Ta2Co4O9 (P-3c1)
functional: r2SCAN+U shifted to the HSE06 gap
optical absorption edge at 1 μm⁻¹ (direct transitions only): 3.92 eV
calculated optical absorption onset relative to Eg: 0.01 eV
optical absorption edge at 10 μm⁻¹ (direct transitions only): 4.77 eV
absorption coefficient at 589 nm from direct transitions: 0.00 per μm
ideal solar cell efficiency η (thickness L = 0.5 μm, direct absorption): 0.1 %

InNpSnCl6 (P-31c)
functional: r2SCAN+rVV10 shifted to the HSE06 gap
optical absorption edge at 1 μm⁻¹ (direct transitions only): 4.23 eV
calculated optical absorption onset relative to Eg: 0.77 eV
optical absorption edge at 10 μm⁻¹ (direct transitions only): 4.78 eV
absorption coefficient at 589 nm from direct transitions: 0.00 per μm
ideal solar cell efficiency η (thickness L = 0.5 μm, direct absorption): 0.4 %

C6H20CuNiO16 (P-1)
functional: r2SCAN+U+rVV10 shifted to the HSE06 gap
optical absorption edge at 1 μm⁻¹ (direct transitions only): 5.89 eV
calculated optical absorption onset relative to Eg: 1.32 eV
optical absorption edge at 10 μm⁻¹ (direct transitions only): 5.96 eV
absorption coefficient at 589 nm from direct transitions: 0.00 per μm
ideal solar cell efficiency η (thickness L = 0.5 μm, direct absorption): 0.0 %

Nd(HSeO3)(SeO3)·2H2O (P212121)
functional: r2SCAN+rVV10 shifted to the HSE06 gap
remark: 4f levels left out
optical absorption edge at 1 μm⁻¹ (direct transitions only): 6.16 eV
calculated optical absorption onset relative to Eg: 0.12 eV
optical absorption edge at 10 μm⁻¹ (direct transitions only): 6.23 eV
absorption coefficient at 589 nm from direct transitions: 0.00 per μm
ideal solar cell efficiency η (thickness L = 0.5 μm, direct absorption): 0.0 %

M-type hexaferrite Fe12BaO19
functional: r2SCAN+U shifted to the HSE06 gap
optical absorption edge at 1 μm⁻¹ (direct transitions only): 3.17 eV
calculated optical absorption onset relative to Eg: 0.49 eV
optical absorption edge at 10 μm⁻¹ (direct transitions only): 3.39 eV
absorption coefficient at 589 nm from direct transitions: 0.00 per μm
ideal solar cell efficiency η (thickness L = 0.5 μm, direct absorption): 2.5 %

InNa2O2F (Pmmn)
functional: r2SCAN shifted to the HSE06 gap
optical absorption edge at 1 μm⁻¹ (direct transitions only): 4.21 eV
calculated optical absorption onset relative to Eg: 0.61 eV
optical absorption edge at 10 μm⁻¹ (direct transitions only): 4.56 eV
absorption coefficient at 589 nm from direct transitions: 0.00 per μm
ideal solar cell efficiency η (thickness L = 0.5 μm, direct absorption): 0.0 %

KMgIrH6 (P312)
functional: r2SCAN shifted to the HSE06 gap with spin–orbit coupling
optical absorption edge at 1 μm⁻¹ (direct transitions only): 4.52 eV
calculated optical absorption onset relative to Eg: 0.39 eV
optical absorption edge at 10 μm⁻¹ (direct transitions only): 5.88 eV
absorption coefficient at 589 nm from direct transitions: 0.00 per μm
ideal solar cell efficiency η (thickness L = 0.5 μm, direct absorption): 0.0 %

GaLi3H6 (P2_1/c)
functional: r2SCAN shifted to the HSE06 gap
optical absorption edge at 1 μm⁻¹ (direct transitions only): 4.09 eV
calculated optical absorption onset relative to Eg: 0.67 eV
optical absorption edge at 10 μm⁻¹ (direct transitions only): 4.81 eV
absorption coefficient at 589 nm from direct transitions: 0.00 per μm
ideal solar cell efficiency η (thickness L = 0.5 μm, direct absorption): 0.4 %

CsIOF4 (Pnma)
functional: r2SCAN shifted to the HSE06 gap
optical absorption edge at 1 μm⁻¹ (direct transitions only): 6.76 eV
calculated optical absorption onset relative to Eg: 0.12 eV
optical absorption edge at 10 μm⁻¹ (direct transitions only): 6.83 eV
absorption coefficient at 589 nm from direct transitions: 0.00 per μm
ideal solar cell efficiency η (thickness L = 0.5 μm, direct absorption): 0.0 %

Mo3HfCs2O12 (C2/c)
functional: r2SCAN shifted to the HSE06 gap
optical absorption edge at 1 μm⁻¹ (direct transitions only): 5.37 eV
calculated optical absorption onset relative to Eg: 0.09 eV
optical absorption edge at 10 μm⁻¹ (direct transitions only): 5.49 eV
absorption coefficient at 589 nm from direct transitions: 0.00 per μm
ideal solar cell efficiency η (thickness L = 0.5 μm, direct absorption): 0.0 %

C14H21N3OS (P-1)
functional: r2SCAN+rVV10 shifted to the HSE06 gap
optical absorption edge at 1 μm⁻¹ (direct transitions only): 4.88 eV
calculated optical absorption onset relative to Eg: 0.01 eV
optical absorption edge at 10 μm⁻¹ (direct transitions only): 5.09 eV
absorption coefficient at 589 nm from direct transitions: 0.00 per μm
ideal solar cell efficiency η (thickness L = 0.5 μm, direct absorption): 0.0 %

FeRbF4 (P4/mbm)
functional: r2SCAN+U shifted to the HSE06 gap
optical absorption edge at 1 μm⁻¹ (direct transitions only): 4.93 eV
calculated optical absorption onset relative to Eg: 0.00 eV
optical absorption edge at 10 μm⁻¹ (direct transitions only): 5.86 eV
absorption coefficient at 589 nm from direct transitions: 0.00 per μm
ideal solar cell efficiency η (thickness L = 0.5 μm, direct absorption): 0.0 %

PbNpP2O8 (R-3)
functional: r2SCAN shifted to the HSE06 gap
optical absorption edge at 1 μm⁻¹ (direct transitions only): 4.17 eV
calculated optical absorption onset relative to Eg: 0.18 eV
optical absorption edge at 10 μm⁻¹ (direct transitions only): 5.85 eV
absorption coefficient at 589 nm from direct transitions: 0.00 per μm
ideal solar cell efficiency η (thickness L = 0.5 μm, direct absorption): 0.0 %

C13H16AgBrN2 (P-1)
functional: r2SCAN+rVV10 shifted to the HSE06 gap
optical absorption edge at 1 μm⁻¹ (direct transitions only): 4.50 eV
calculated optical absorption onset relative to Eg: 0.05 eV
optical absorption edge at 10 μm⁻¹ (direct transitions only): 5.00 eV
absorption coefficient at 589 nm from direct transitions: 0.00 per μm
ideal solar cell efficiency η (thickness L = 0.5 μm, direct absorption): 0.0 %

C6H6BIO2 (P-1)
functional: r2SCAN+rVV10 shifted to the HSE06 gap
optical absorption edge at 1 μm⁻¹ (direct transitions only): 4.40 eV
calculated optical absorption onset relative to Eg: 0.13 eV
optical absorption edge at 10 μm⁻¹ (direct transitions only): 4.53 eV
absorption coefficient at 589 nm from direct transitions: 0.00 per μm
ideal solar cell efficiency η (thickness L = 0.5 μm, direct absorption): 0.0 %

beta-VO(PO4) (Pnma)
functional: r2SCAN shifted to the HSE06 gap
optical absorption edge at 1 μm⁻¹ (direct transitions only): 3.37 eV
calculated optical absorption onset relative to Eg: 0.08 eV
optical absorption edge at 10 μm⁻¹ (direct transitions only): 3.66 eV
absorption coefficient at 589 nm from direct transitions: 0.00 per μm
ideal solar cell efficiency η (thickness L = 0.5 μm, direct absorption): 1.8 %